Simulation summary

With DFT (r2SCAN), we obtain for CuInSn (space group P4₂/mmc, #131) a phonon-limited basal-plane resistivity at 300 K of 7.886 μΩ·cm, a phonon-limited resistivity along the c axis at 300 K of 8.841 μΩ·cm, an electron-phonon coupling constant λ of 0.410 and an electron MFP at 300 K of 13.38 nm.